{"formula": "C10H13NO4", "sg": "P-1", "xc": "r²SCAN+rVV10", "electron effective mass [mₑ]": 2.10}
{"formula": "KAuCl4", "sg": "P21/c", "case": "+2.4% uniaxial strain along [010]", "xc": "PBEsol", "electron effective mass [mₑ]": 0.91}
{"formula": "AgAlTe2", "sg": "P-4m2", "xc": "rVV10", "electron effective mass [mₑ]": 0.06}
{"formula": "Rb2SrCd2S4", "sg": "C2/m", "xc": "r²SCAN", "electron effective mass [mₑ]": 0.30}
{"formula": "CsCuICl6", "sg": "P1", "xc": "r²SCAN+rVV10", "electron effective mass [mₑ]": 19.00}
{"formula": "ZnHF", "sg": "Pmn21", "case": "on the lattice of MgHF", "xc": "vdW-DF-C09", "electron effective mass [mₑ]": 0.32}
{"formula": "C2H6AuO2PS2", "sg": "P-1", "xc": "r²SCAN+rVV10", "electron effective mass [mₑ]": 0.80}
{"formula": "Ba2SrIn2O6", "sg": "C2/m", "xc": "r²SCAN", "electron effective mass [mₑ]": 0.48}
{"formula": "GaAl2BN4", "sg": "R3m", "xc": "optB86b-vdW", "electron effective mass [mₑ]": 0.41}
{"formula": "LuBiO4", "sg": "C2/c", "xc": "r²SCAN", "electron effective mass [mₑ]": 0.32}
{"formula": "Hg4CdS5", "sg": "I-4m2", "xc": "TASK", "electron effective mass [mₑ]": 0.08}
{"formula": "KMgAgTe2", "sg": "I-4m2", "xc": "r²SCAN", "electron effective mass [mₑ]": 0.19}
{"formula": "Ti2NiOsSb2", "sg": "I-42d", "xc": "r²SCAN", "electron effective mass [mₑ]": 1.10}
{"formula": "SeF6", "sg": "Im-3m", "case": "at 6 GPa", "xc": "HSE06+D3", "electron effective mass [mₑ]": 0.72}
{"formula": "BaCuIrO6", "sg": "C2", "xc": "r²SCAN", "electron effective mass [mₑ]": 7.10}
{"formula": "K2Po", "sg": "Fm-3m", "xc": "PBEsol", "electron effective mass [mₑ]": 0.24}
{"formula": "CuInGa4S8", "sg": "P-42m", "xc": "SG4", "electron effective mass [mₑ]": 0.19}
{"formula": "NaLiS", "sg": "Pnma", "xc": "r²SCAN", "electron effective mass [mₑ]": 0.35}
{"formula": "Zn9Mn3(PO4)8", "sg": "P-1", "xc": "r²SCAN+U", "electron effective mass [mₑ]": 0.47}
{"formula": "Cu2Ga2SeS3", "sg": "C2", "xc": "r²SCAN", "electron effective mass [mₑ]": 0.17}
{"formula": "Tutton salt K2Ni(SeO4)2·6H2O", "xc": "r²SCAN+U", "electron effective mass [mₑ]": 0.63}
{"formula": "K2Pb2Te2S", "sg": "C2/m", "xc": "r²SCAN+rVV10", "electron effective mass [mₑ]": 0.44}
{"formula": "In2Al2STe3", "sg": "P3m1", "case": "-1% biaxial strain in the (0001) plane", "xc": "HSE06+D3", "electron effective mass [mₑ]": 0.23}
{"formula": "Cs2W(O2)4", "sg": "P21/c", "xc": "r²SCAN", "electron effective mass [mₑ]": 20.00}
{"formula": "C5H12ClGaO", "sg": "P21/c", "xc": "r²SCAN+rVV10", "electron effective mass [mₑ]": 0.56}
{"formula": "Cu4CdHgCl8", "sg": "Amm2", "case": "on the lattice of Cu4CdHgBr8", "xc": "r²SCAN", "electron effective mass [mₑ]": 0.32}
{"formula": "Na4FeO3", "sg": "Cc", "xc": "r²SCAN+U", "electron effective mass [mₑ]": 0.65}
{"formula": "KBa4Bi3O", "sg": "I4/mcm", "xc": "r²SCAN+rVV10", "electron effective mass [mₑ]": 0.77}
{"formula": "Be4SeTe3", "sg": "P-4m2", "xc": "r²SCAN", "electron effective mass [mₑ]": 0.37}
{"formula": "GaAlB2N4", "sg": "Amm2", "xc": "HSE06", "electron effective mass [mₑ]": 0.47}
{"formula": "TlPbI3", "sg": "Cmcm", "xc": "LAK", "electron effective mass [mₑ]": 0.39}
{"formula": "C10H10Li2O8S2", "sg": "P21/c", "xc": "r²SCAN+rVV10", "electron effective mass [mₑ]": 5.40}